According to DFT-r2SCAN, Pt3Sc2Si5 [Cmc21, #36] has a reflectivity for light of wavelength 450 nm of 51 %, a reflectivity for light of wavelength 550 nm of 50 %, a reflectivity for light of wavelength 633 nm of 51 % and a reflectivity for light of wavelength 650 nm of 51 %.